Simulation summary

Compound, Space group, Functional, Remark, Result
Ir2CoAl3, P4/mmm, optB88-vdW, -, cell volume V (6 atoms) 79.11 Å³
CaY2Pt2Au, I4mm, PET-MAD-S 1.6 (machine-learned potential), -, cell volume V (24 atoms) 528.7 Å³; volume per atom 22.03 Å³
Zn3FeSn4P16O48, P2, r²SCAN, -, cell volume V (Z = 1) 958.3 Å³
Ti2P, P-62m, PBEsol, -, cell volume V 129.0 Å³; number of atoms in the cell 9
PbHg5S2Se4, Cm, MACE-MPA-0 (machine-learned potential), -, cell volume V (24 atoms) 747.3 Å³
Cd3SiS, P3m1, MACE-MPA-0 (machine-learned potential), doubtful: it relaxed to a cell whose proportions differ from the given one's by over 8%, cell volume V (5 atoms) 112.7 Å³; volume per atom 22.53 Å³
Bi2MnScO6, C2/c, HSE06, -, cell volume V 523.2 Å³; number of formula units Z 4
CrMo3C2N2, P3m1, MACE-MPA-0 (machine-learned potential), -, cell volume V 77.76 Å³; number of atoms in the cell 8; volume per atom 9.720 Å³
BaAgSn, P63/mmc, SOGGA, -, cell volume V (6 atoms) 185.2 Å³; volume per atom 30.87 Å³
vanadium monoxide, P63mc, HSE06, -, cell volume V 39.25 Å³; number of formula units Z 2
Hg3Cd4Te6I2, P3m1, r²SCAN, -, cell volume V 1101 Å³; number of formula units Z 2
Hf3CN2, I4/mmm, PBEsol, -, cell volume V 139.5 Å³; number of formula units Z 2; volume per atom 11.62 Å³
KTl2AsCl6, C2/m, r²SCAN+rVV10, -, cell volume V (40 atoms) 1201 Å³; volume per atom 30.02 Å³
TiMoN2, Pmmn, r²SCAN, -, cell volume V (8 atoms) 77.28 Å³; volume per atom 9.660 Å³
W4NiOs5, Amm2, r²SCAN, -, cell volume V (Z = 2) 289.2 Å³
Rb4BaPu3O12, Im-3m, r²SCAN, -, cell volume V 682.4 Å³; number of formula units Z 2